First-principles data

At the r²SCAN+rVV10 with HSE06 band edges level, P-4m2 HgCdTe2(100) [zincblende (110)] on P4/nmm SrTiN2(001) shows a VBM of the film relative to the substrate of -0.47 eV and a CBM of the film relative to the substrate of -1.95 eV.
According to r²SCAN+rVV10 with HSE06 band edges, the orthorhombic CaTiO₃(001)/cubic Cu₃TaS₄(110) heterointerface has a VBM of the film relative to the substrate of -1.92 eV and a CBM of the film relative to the substrate of -0.84 eV.
At the r²SCAN+rVV10 with HSE06 band edges level, the orthorhombic LiC(011)/orthorhombic MgTe₂O₅(001) heterointerface shows a VBM of the film relative to the substrate of -1.08 eV and a CBM of the film relative to the substrate of 0.291 eV.
According to r²SCAN+rVV10 with HSE06 band edges, P4/nmm BaHCl(001) on F-43m ZnTe(100) has a VBM of the film relative to the substrate of -1.78 eV and a CBM of the film relative to the substrate of 0.624 eV.